{"formula": "Pr2AlGe6", "sg": "C2/m, no. 12", "xc": "DFT-r2SCAN", "bulk modulus K [GPa]": 78}
{"formula": "CaAg2S2", "sg": "P-3m1, no. 164", "case": "(11-20)-oriented surface, 4.1 Å thick film", "xc": "DFT-r2SCAN", "γ_surf [J/m²]": 0.6}
{"formula": "GdCrIrO6", "sg": "P-31c, no. 163", "xc": "r²SCAN+U", "theoretical minimum direct energy gap [eV]": 0.26, "theoretical E_g (with SOC) [eV]": 0.19}
{"formula": "Ti2RuIr", "sg": "Fm-3m, no. 225", "xc": "DFT-r2SCAN", "Re(ε) at 633 nm": 15, "optical dielectric constant (imaginary part, 633 nm)": 27}
{"formula": "Na2U2SiO8F2", "sg": "I4_1/amd, no. 141", "xc": "DFT-r2SCAN", "remark": "without LO-TO splitting", "highest phonon wavenumber at q = 0 (without LO–TO splitting) [cm⁻¹]": 1057}
{"formula": "ordered CdTe0.25Se0.25S0.5", "sg": "I-42m, no. 121", "case": "selenium-site fluorine (FSe), at the chemical potential limit most favorable to the defect", "xc": "r²SCAN+rVV10 with HSE06 band edges", "energy of defect formation with the Fermi level at the gap centre [eV]": 0.67}
{"formula": "Ba3ScNb2O9", "sg": "P-3m1", "xc": "DFT-r2SCAN", "colour parameter L*": 35, "colour parameter a*": -5, "CIELAB yellow-blue coordinate b*": -9, "CIE 1976 a,b chroma": 10}
{"formula": "Au10Ga2Bi", "sg": "P-1", "xc": "DFT-r2SCAN", "product of resistivity and electron mean free path along the least favourable axis [×10⁻¹⁶ Ω m²]": 19.0}
{"formula": "C18H28Br2", "sg": "P-1, no. 2", "xc": "r²SCAN+rVV10", "2p-projected electron count per C site in the occupied bands": 3.2, "1s-projected electron count per H site in the occupied bands": 0.7, "occupied H 1s band center relative to the valence band maximum [eV]": -4.35, "4p-projected electron count per Br site in the occupied bands": 5.1, "occupied Br 4p band center relative to the valence band maximum [eV]": -2.23}
{"formula": "Rb2PbCd2Te4", "sg": "C2/m, no. 12", "xc": "PET-MAD-S 1.6 (machine-learned potential)", "softest optical mode frequency at q = 0 (negative if unstable) [cm⁻¹]": 31.40}
{"formula": "Ba3WO6", "sg": "C2/m", "xc": "DFT-r2SCAN", "% change in a per 1% change in cell volume": 0.33, "relative change in lattice constant b (%) for a volume expansion of 1%": 0.40, "percent expansion of the c axis for 1% volume expansion": 0.21}
{"formula": "MgInFeCl6", "sg": "P312, no. 149", "xc": "DFT-PBEsol", "magnetic moment per atom [Bohr magnetons per atom]": 0.4}
{"formula": "Ba4ZrN4", "sg": "P-1, no. 2", "xc": "DFT-r2SCAN", "effective mass of holes in a direction inclined at 31° to [11−1] [m₀]": 0.99, "effective mass of holes in a direction inclined at 12° to [101] [m₀]": 1.0, "effective mass of holes in a direction inclined at 21° to [1−1−1] [m₀]": 4.2}
{"formula": "ordered Hf0.5Zr0.5O2", "sg": "Pc, no. 7", "case": "yttrium–lanthanum complex (YHf–LaHf), alloy with ordered site occupancy", "xc": "DFT-r2SCAN", "remark": "the host may rearrange around La_Hf–Y_Hf(+2); the host may rearrange around La_Hf(+1); the host may rearrange around Y_Hf(+1)", "pairing energy (> 0 is attractive) for La_{Hf}^{•} + Y_{Hf}^{•} -> (La_{Hf}–Y_{Hf})^{••} [eV]": 0.25}
{"formula": "ScHfCo2", "sg": "P4/mmm, no. 123", "case": "(1 1 0)-oriented surface, 8.8 Å thick film", "xc": "DFT-r2SCAN", "WF [eV]": 4.1}
{"formula": "Tb5Zr3Ni16As12", "sg": "P-62m, no. 189", "xc": "DFT-r2SCAN", "⟨q_Bader⟩(Tb) [e]": 1.63, "⟨q_Bader⟩(Zr) [e]": 1.64, "⟨q_Bader⟩(Ni) [e]": -0.17, "⟨q_Bader⟩(As) [e]": -0.86}